According to DFT (PBEsol), La₂Rh₄Si₄ON (space group P4/nmm, tetragonal) (2/2 SL) has a calculated band gap of 0.0 eV. At the r2SCAN meta-GGA level, Pm₆ReO₁₂ (space group R3̄, rhombohedral) (remark: 4f levels left out) shows a calculated band gap of 0.5 eV. At the HSE06 hybrid DFT level, Li₃TlMg₄F₁₂ (space group Im3̄, cubic) shows a calculated band gap of 6.8 eV. At the BEEF-vdW level, KMnBiCl₆ (space group P312, trigonal) (in the ferromagnetic phase) shows a calculated band gap of 2.7 eV.